compound	symmetry	system	method	remark	result
AgBiCu2F8	No. 97	-	r2SCAN+U	-	energy above the convex hull 5 meV per atom; density ρ 6.14 g/cc; formation energy with SOC -1.961 eV per atom
Ga8Sn	No. 139	-	r2SCAN meta-GGA	-	net spin moment 0.0 μB per atom
Ag3NbTe4	P-43m	at 600 K	r2SCAN+rVV10	-	force from third-order IFCs as % of that from second-order IFCs at classical thermal displacements 29; Γ_4ph as a percentage of Γ_total for heat-carrying phonons 42; wave-like tunneling share of κL in percent 7
Cm5Tc2O12	No. 12	-	r2SCAN meta-GGA	-	NN Tc–O separation 1.95 Å; minimum Cm–O interatomic distance 2.33 Å
CaYCuTe2Se	Cmcm	-	r2SCAN with spin–orbit coupling	-	spin splitting ΔEVB 0.00 meV; valence-band spin-splitting coefficient α 0.00 eV Å; spin splitting of the conduction band 0.00 meV; conduction-band spin-splitting coefficient α 0.00 eV Å
RaSrGdBiO6	C2/c	-	r2SCAN meta-GGA	-	EFG tensor eigenvalue Vzz for Ra 5.58 ×10²¹ V/m²; EFG asymmetry parameter η at the Ra site 0.45; EFG tensor eigenvalue Vzz for Sr -7.64 ×10²¹ V/m²; EFG asymmetry parameter η at the Sr site 0.43; modulus of the strontium nuclear quadrupole coupling e²Qq/h 56.4 MHz; Sr NQR frequency ν_NQR (highest line) 9.25 MHz
Hf3C2	No. 164	-	OFR2	-	ΔEf -0.9 eV per atom
Ti3FeRh4	C2/m	-	r2SCAN meta-GGA	-	bare plasma frequency ωpl 3.25 eV; √⟨v_F²⟩ 3.07 ×10⁵ m/s; λ × ρ0 17.4 ×10⁻¹⁶ Ω m²; minimum unscreened plasma frequency 2.68 eV; highest plasma frequency ωp in any direction 4.00 eV; ρλ along the most favorable axis 12.0 ×10⁻¹⁶ Ω m²
Hf2Si	No. 140	(112)-oriented surface	r2SCAN+rVV10	-	γ_surf 2.6 J m-2
La2P4O13	No. 15	-	r2SCAN meta-GGA	-	one-dimensional rms displacement of La atoms at 298 K 0.076 Å; one-dimensional rms displacement of P atoms at 298 K 0.080 Å; one-dimensional rms displacement of O atoms at 298 K 0.110 Å
Pm-3m ScPd3(110) on Cc Cu2GeSe3(010)	-	-	r2SCAN+rVV10	this method failed a lab check: work of separation	work of separation 2.51 J m-2
ordered Zn0.25Cd0.75S	No. 186	-	r2SCAN meta-GGA	-	cell volume per atom 24 Å3/atom